Calculations on Cs4ZnP2 [R-3m] with r²SCAN+rVV10 yield a ⟨q_Bader⟩(Cs) of 0.70 e, a ⟨q_Bader⟩(Zn) of 0.12 e and a ⟨q_Bader⟩(P) of -1.47 e. With r2SCAN, we obtain for the lithium yttrium titanium sulfide Li3Y2TiS6 [C2/m] a ⟨q_Bader⟩(Li) of 0.91 e, a ⟨q_Bader⟩(Y) of 2.01 e, a ⟨q_Bader⟩(Ti) of 1.74 e and a ⟨q_Bader⟩(S) of -1.41 e. Calculations on AuIrS2 [C2/c] with r2SCAN yield a ⟨q_Bader⟩(Au) of 0.17 e, a ⟨q_Bader⟩(Ir) of 0.62 e and a ⟨q_Bader⟩(S) of -0.39 e. With r2SCAN, we obtain for ScPdP [P21/m] a ⟨q_Bader⟩(Sc) of 1.63 e, a ⟨q_Bader⟩(Pd) of -0.49 e and a ⟨q_Bader⟩(P) of -1.14 e. With r²SCAN+rVV10, we obtain for the thallium iridium chloride Tl3IrCl6 [P2_1/c] a ⟨q_Bader⟩(Tl) of 0.75 e, a ⟨q_Bader⟩(Ir) of 1.06 e and a ⟨q_Bader⟩(Cl) of -0.55 e. Calculations on the hafnium titanium carbide HfTi2C3 [P-3m1] with r2SCAN yield a ⟨q_Bader⟩(Hf) of 2.01 e, a ⟨q_Bader⟩(Ti) of 1.81 e and a ⟨q_Bader⟩(C) of -1.87 e. With r²SCAN+rVV10, we obtain for C24H18Cl2N2PdS2 [P-1] a ⟨q_Bader⟩(N) of -1.33 e, a ⟨q_Bader⟩(H) of 0.11 e, a ⟨q_Bader⟩(Pd) of 0.47 e, a ⟨q_Bader⟩(C) of 0.04 e, a ⟨q_Bader⟩(S) of 0.22 e and a ⟨q_Bader⟩(Cl) of -0.58 e. With r2SCAN, we obtain for CaRhF6 [P312] a ⟨q_Bader⟩(Ca) of 1.72 e, a ⟨q_Bader⟩(Rh) of 2.06 e and a ⟨q_Bader⟩(F) of -0.63 e.